crystal & symmetry & functional & result \\
\hline
delafossite LaCuO2 & R-3m & r2SCAN+rVV10 & unit-cell volume (hexagonal axes) 214.9 Å³; number of formula units Z 3 \\
ordered BaSi$_{0.25}$Ge$_{1.75}$ & R3 & r2SCAN meta-GGA & cell volume V (hexagonal axes) 991.4 Å³; number of atoms in the cell 36; volume per atom 27.54 Å³ \\